CaTmInCl6 (P-31c, no. 163) by r²SCAN+rVV10 (remark: 4f levels left out) -> energy above the convex hull 26 meV atom⁻¹, ρ 3.26 g/cm3
HfTi2Te4 (C2/m, no. 12) by r²SCAN+rVV10 -> unscreened plasma frequency 1.75 eV, root-mean-square Fermi velocity 2.78 ×10⁵ m/s, ρ_0λ product 46.6 ×10⁻¹⁶ Ω m², minimum unscreened plasma frequency 1.30 eV, largest principal value of ω_p 2.20 eV, ρλ along the most favorable axis 27.4 ×10⁻¹⁶ Ω m²
MoO3 (100) (Pnma) on top of GeSe (001) (Pnma) by r²SCAN+rVV10 -> W_sep 0.341 J/m², smallest cross-interface atomic separation 2.81 Å, interfacial dipole 1.99 eV
W2S3Te (P3m1, no. 156), +1% uniaxial strain parallel to [11-20] by rVV10 -> lowest ω_opt(Γ) (< 0 if imaginary) 22.79 1/cm